[hybrid DFT (HSE06)] orthorhombic antiperovskite Ba3SiO: net moment = 0.00 μB/formula unit
[DFT (r2SCAN)] Pt2Mo (space group No. 71): net moment = 0.00 μB/formula unit